Within DFT-r2SCAN, MgNiRh$_2$N (P4/mmm, No. 123) is found to have a plasma frequency of 3.80 eV, a rms Fermi velocity of 3.36 ×10⁵ m/s, a resistivity times mean free path of 12.1 ×10⁻¹⁶ Ω m², a lowest plasma frequency of 3.70 eV, a highest plasma frequency of 4.00 eV and a resistivity times mean free path along best axis of 11.4 ×10⁻¹⁶ Ω m².
MnPd$_9$Cu$_2$ (P4/mmm, No. 123) was studied in DFT-r2SCAN, where its plasma frequency equals 5.64 eV, its rms Fermi velocity equals 4.44 ×10⁵ m/s, its resistivity times mean free path equals 8.65 ×10⁻¹⁶ Ω m², its lowest plasma frequency equals 5.53 eV, its highest plasma frequency equals 5.69 eV and its resistivity times mean free path along best axis equals 8.50 ×10⁻¹⁶ Ω m².
MnIr3Ga2 (Cmmm) was studied in DFT-r2SCAN, where its plasma frequency equals 3.59 eV, its rms Fermi velocity equals 5.41 ×10⁵ m/s, its resistivity times mean free path equals 21.9 ×10⁻¹⁶ Ω m², its lowest plasma frequency equals 2.52 eV, its highest plasma frequency equals 4.07 eV and its resistivity times mean free path along best axis equals 16.5 ×10⁻¹⁶ Ω m².
TiMnGaC (P$\bar{3}$m1, No. 164) was studied in DFT-r2SCAN, where its plasma frequency equals 3.19 eV, its rms Fermi velocity equals 4.37 ×10⁵ m/s, its resistivity times mean free path equals 22.4 ×10⁻¹⁶ Ω m², its lowest plasma frequency equals 1.37 eV, its highest plasma frequency equals 3.79 eV and its resistivity times mean free path along best axis equals 16.1 ×10⁻¹⁶ Ω m².
CaAgZn10 (Pmmm) was studied in DFT-r2SCAN, where its plasma frequency equals 5.69 eV, its rms Fermi velocity equals 8.21 ×10⁵ m/s, its resistivity times mean free path equals 13.4 ×10⁻¹⁶ Ω m², its lowest plasma frequency equals 5.07 eV, its highest plasma frequency equals 6.32 eV and its resistivity times mean free path along best axis equals 12.0 ×10⁻¹⁶ Ω m².
Within DFT-r2SCAN, Ni4Pt (I4/m) is found to have a plasma frequency of 6.04 eV, a rms Fermi velocity of 3.84 ×10⁵ m/s, a resistivity times mean free path of 6.55 ×10⁻¹⁶ Ω m², a lowest plasma frequency of 5.90 eV, a highest plasma frequency of 6.11 eV and a resistivity times mean free path along best axis of 6.48 ×10⁻¹⁶ Ω m².
Within DFT-r2SCAN, Y$_3$NiAl$_5$ (P$\bar{6}$2m, No. 189) is found to have a plasma frequency of 3.04 eV, a rms Fermi velocity of 4.84 ×10⁵ m/s, a resistivity times mean free path of 26.9 ×10⁻¹⁶ Ω m², a lowest plasma frequency of 2.70 eV, a highest plasma frequency of 3.20 eV and a resistivity times mean free path along best axis of 25.8 ×10⁻¹⁶ Ω m².
Sc$_3$Ru$_3$Sn$_2$Si (P$\bar{6}$2m, No. 189) was studied in DFT-r2SCAN, where its plasma frequency equals 2.82 eV, its rms Fermi velocity equals 4.48 ×10⁵ m/s, its resistivity times mean free path equals 28.9 ×10⁻¹⁶ Ω m², its lowest plasma frequency equals 0.54 eV, its highest plasma frequency equals 4.82 eV and its resistivity times mean free path along best axis equals 9.89 ×10⁻¹⁶ Ω m².
Within DFT-r2SCAN, Ti$_3$SnB (Pm$\bar{3}$m, No. 221) is found to have a plasma frequency of 2.80 eV, a rms Fermi velocity of 2.77 ×10⁵ m/s and a resistivity times mean free path of 17.5 ×10⁻¹⁶ Ω m².
Hf$_4$AlSnN$_2$ (P$\bar{6}$m2, No. 187) was studied in DFT-r2SCAN, where its plasma frequency equals 4.53 eV, its rms Fermi velocity equals 6.29 ×10⁵ m/s, its resistivity times mean free path equals 16.0 ×10⁻¹⁶ Ω m², its lowest plasma frequency equals 3.04 eV, its highest plasma frequency equals 5.12 eV and its resistivity times mean free path along best axis equals 13.4 ×10⁻¹⁶ Ω m².
Y$_2$Ni$_4$GeAs$_3$ (P$\bar{4}$m2, No. 115) was studied in DFT-r2SCAN, where its plasma frequency equals 3.72 eV, its rms Fermi velocity equals 4.21 ×10⁵ m/s, its resistivity times mean free path equals 16.1 ×10⁻¹⁶ Ω m², its lowest plasma frequency equals 2.84 eV, its highest plasma frequency equals 4.09 eV and its resistivity times mean free path along best axis equals 13.5 ×10⁻¹⁶ Ω m².
Nb$_4$GeB (P4/mcc, No. 124) was studied in DFT-r2SCAN, where its plasma frequency equals 3.45 eV, its rms Fermi velocity equals 4.05 ×10⁵ m/s, its resistivity times mean free path equals 17.4 ×10⁻¹⁶ Ω m², its lowest plasma frequency equals 3.10 eV, its highest plasma frequency equals 4.05 eV and its resistivity times mean free path along best axis equals 12.9 ×10⁻¹⁶ Ω m².
Sc$_4$RhZn (F$\bar{4}$3m, No. 216) was studied in DFT-r2SCAN, where its plasma frequency equals 1.13 eV, its rms Fermi velocity equals 1.02 ×10⁵ m/s and its resistivity times mean free path equals 43.0 ×10⁻¹⁶ Ω m².
Ba$_2$CaPd$_4$Sb$_3$ (P$\bar{4}$m2, No. 115) was studied in r²SCAN+rVV10, where its plasma frequency equals 3.13 eV, its rms Fermi velocity equals 4.29 ×10⁵ m/s, its resistivity times mean free path equals 23.5 ×10⁻¹⁶ Ω m², its lowest plasma frequency equals 2.35 eV, its highest plasma frequency equals 3.46 eV and its resistivity times mean free path along best axis equals 18.6 ×10⁻¹⁶ Ω m².
Within DFT-r2SCAN, Hf$_4$ZrIn (C2/m, No. 12) is found to have a plasma frequency of 3.12 eV, a rms Fermi velocity of 2.79 ×10⁵ m/s, a resistivity times mean free path of 15.2 ×10⁻¹⁶ Ω m², a lowest plasma frequency of 2.97 eV, a highest plasma frequency of 3.32 eV and a resistivity times mean free path along best axis of 13.4 ×10⁻¹⁶ Ω m².
Within DFT-r2SCAN, Pt$_4$Si (I4/m, No. 87) is found to have a plasma frequency of 5.89 eV, a rms Fermi velocity of 6.50 ×10⁵ m/s, a resistivity times mean free path of 9.76 ×10⁻¹⁶ Ω m², a lowest plasma frequency of 5.14 eV, a highest plasma frequency of 7.16 eV and a resistivity times mean free path along best axis of 6.67 ×10⁻¹⁶ Ω m².
Within DFT-r2SCAN, Ag$_3$Zn$_2$ (C2/c, No. 15) is found to have a plasma frequency of 7.91 eV, a rms Fermi velocity of 12.3 ×10⁵ m/s, a resistivity times mean free path of 10.1 ×10⁻¹⁶ Ω m², a lowest plasma frequency of 7.21 eV, a highest plasma frequency of 8.28 eV and a resistivity times mean free path along best axis of 9.41 ×10⁻¹⁶ Ω m².
Hf$_2$IrSi$_2$ (Immm, No. 71) was studied in DFT-r2SCAN, where its plasma frequency equals 3.87 eV, its rms Fermi velocity equals 4.22 ×10⁵ m/s, its resistivity times mean free path equals 15.0 ×10⁻¹⁶ Ω m², its lowest plasma frequency equals 2.98 eV, its highest plasma frequency equals 4.86 eV and its resistivity times mean free path along best axis equals 9.97 ×10⁻¹⁶ Ω m².
Within DFT-r2SCAN, MoFePt$_4$ (C2/m, No. 12) is found to have a plasma frequency of 3.18 eV, a rms Fermi velocity of 3.29 ×10⁵ m/s, a resistivity times mean free path of 19.0 ×10⁻¹⁶ Ω m², a lowest plasma frequency of 2.12 eV, a highest plasma frequency of 4.29 eV and a resistivity times mean free path along best axis of 12.2 ×10⁻¹⁶ Ω m².
Y$_3$InO (Ama2, No. 40) was studied in r²SCAN+rVV10, where its plasma frequency equals 1.48 eV, its rms Fermi velocity equals 2.47 ×10⁵ m/s, its resistivity times mean free path equals 60.2 ×10⁻¹⁶ Ω m², its lowest plasma frequency equals 1.02 eV, its highest plasma frequency equals 1.79 eV and its resistivity times mean free path along best axis equals 43.1 ×10⁻¹⁶ Ω m².
Ti$_5$Co$_4$Ga (P4/mmm, No. 123) was studied in DFT-r2SCAN, where its plasma frequency equals 2.74 eV, its rms Fermi velocity equals 2.92 ×10⁵ m/s, its resistivity times mean free path equals 21.0 ×10⁻¹⁶ Ω m², its lowest plasma frequency equals 1.89 eV, its highest plasma frequency equals 3.08 eV and its resistivity times mean free path along best axis equals 17.1 ×10⁻¹⁶ Ω m².
Within r²SCAN+U, Sr₂YMn₂O₇ (#11) is found to have a plasma frequency of 2.61 eV, a rms Fermi velocity of 6.47 ×10⁵ m/s, a resistivity times mean free path of 47.5 ×10⁻¹⁶ Ω m², a lowest plasma frequency of 0.36 eV, a highest plasma frequency of 3.32 eV and a resistivity times mean free path along best axis of 29.6 ×10⁻¹⁶ Ω m².
Au$_7$Zn$_2$Ga (C2/c, No. 15) was studied in DFT-r2SCAN, where its plasma frequency equals 5.97 eV, its rms Fermi velocity equals 9.31 ×10⁵ m/s, its resistivity times mean free path equals 13.6 ×10⁻¹⁶ Ω m², its lowest plasma frequency equals 5.67 eV, its highest plasma frequency equals 6.28 eV and its resistivity times mean free path along best axis equals 12.4 ×10⁻¹⁶ Ω m².
Within DFT-r2SCAN, Li2Pd2Cd2InSn (P-4m2) is found to have a plasma frequency of 6.75 eV, a rms Fermi velocity of 10.8 ×10⁵ m/s, a resistivity times mean free path of 11.8 ×10⁻¹⁶ Ω m², a lowest plasma frequency of 6.28 eV, a highest plasma frequency of 6.97 eV and a resistivity times mean free path along best axis of 11.1 ×10⁻¹⁶ Ω m².